Computed values

r2SCAN+rVV10 with HSE06 band edges run on P213 CoSi(110)/F-43m DyNiSb(110) Schottky contact (remark: this method failed a lab check: a barrier's change between two metals on one substrate; 4f levels left out) finished: electron barrier = 0.10 eV, hole barrier = 0.33 eV
r2SCAN with HSE06 band edges run on Mo3Si/GaP(110) contact (remark: this method failed a lab check: a barrier's change between two contacts on one III–V crystal; this method failed a lab check: a barrier's change between two nitrides or other such compounds on Si or Ge) finished: electron barrier = 1.14 eV, hole barrier = 1.10 eV
r2SCAN+rVV10 with HSE06 band edges run on R-3m LiPb(11-20) on R3m GeTe(11-20) (remark: this method failed a lab check: a barrier's change between two metals on one substrate) finished: electron barrier = 0.42 eV
r2SCAN+rVV10 with HSE06 band edges run on Fd-3m LaRh2(100)/I4/mcm AgAuF4(100) Schottky contact (remark: this method failed a lab check: a barrier's change between two metals on one substrate) finished: electron barrier = 1.43 eV, hole barrier = 0.87 eV
r2SCAN+rVV10 with HSE06 band edges run on Pa-3 CuS2(110)/R3m MoS2(0001) Schottky contact (remark: this method failed a lab check: a barrier's change between two metals on one substrate) finished: electron barrier = 1.11 eV, hole barrier = 0.30 eV
r2SCAN with HSE06 band edges run on Ti3Rh5 on AlGaN2(0001) (remark: this method failed its lab check) finished: electron barrier = 1.76 eV, hole barrier = 2.42 eV
r2SCAN with HSE06 band edges run on AuSn on AlGaN2(000-1) (remark: this method failed its lab check) finished: electron barrier = 2.13 eV, hole barrier = 2.06 eV
r2SCAN+rVV10 with HSE06 band edges run on Ta(110) on an Al-terminated LiAlO2(101) substrate finished: electron barrier = 2.60 eV
r2SCAN+rVV10 with HSE06 band edges run on P63/mmc Zr(10-11) on F-43m InP(110) (remark: this method failed a lab check: a barrier's change between two metals on one substrate) finished: electron barrier = 0.451 eV, hole barrier = 0.931 eV
r2SCAN+rVV10 with HSE06 band edges run on R-3m PtCoO2(0001) on Fd-3m Lu2Sn2O7(110) (remark: this method failed a lab check: a barrier's change between two metals on one substrate) finished: electron barrier = 1.51 eV, hole barrier = 2.94 eV
r2SCAN with HSE06 band edges run on ScSi/Si(001) contact, with segregated As (remark: this method failed its lab check) finished: electron barrier = 0.25 eV, hole barrier = 0.87 eV
HSE06 run on H_i at the NiGe(212)/Ge(001) interface, 1.55×10¹⁴ atoms/cm² (remark: an idealized interface; the same calculation in r2SCAN failed its lab check) finished: electron barrier = 0.52 eV, hole barrier = 0.22 eV
r2SCAN+rVV10 with HSE06 band edges run on Fm-3m Pd(111) on C2/m Lu2Si2O7(010), fit 3 (remark: this method failed a lab check: a barrier's change between two metals on one substrate) finished: electron barrier = 3.71 eV, hole barrier = 3.02 eV
r2SCAN+rVV10 with HSE06 band edges run on P63/mmc Nb2GaC(0001)/P42/nmc HfO2(101) Schottky contact (remark: this method failed a lab check: a barrier's change between two metals on one substrate) finished: electron barrier = 2.10 eV, hole barrier = 4.21 eV
r2SCAN+rVV10 with HSE06 band edges run on ZrSe2 monolayer supported on Co(0001) (remark: this method failed a lab check: a barrier's change between two contacts, against spectra) finished: electron barrier = 0.276 eV, hole barrier = 0.766 eV
r2SCAN+rVV10 with HSE06 band edges run on Fm-3m Ag(111)/R-3c NdAlO3(0001) Schottky contact, fit 4 (remark: this method failed a lab check: a barrier's change between two metals on one substrate; 4f levels left out) finished: electron barrier = 1.47 eV, hole barrier = 4.21 eV